## CoCuPd8 in Cmmm, at 6 GPa
DFT (r2SCAN) results
longest distance from Pd to its first shell of neighbours: 2.761 Å
change in volume: -3.009 %